Simulation summary

According to LDA against the same mixture relaxed again, CoGe2 (Cmce) (compare: mixture) has a LDA decomposition energy (compound minus competing-phase mixture) of -47 meV/atom.